Q: What does r2SCAN give for tetragonal ZnCu$_2$Ta (P4mm, no. 99)?
A: The lightness in the CIE L*a*b* color space is 73, the CIELAB red-green coordinate a* is 10, the b* value is 4 and the CIELAB chroma C* is 11.

Task: estimate the r2SCAN result for hexagonal HfSe (P6$_3$/mmc, no. 194).
Answer: lightness in the CIE L*a*b* color space 74, CIELAB red-green coordinate a* 2, b* value 0.00 and CIELAB chroma C* 2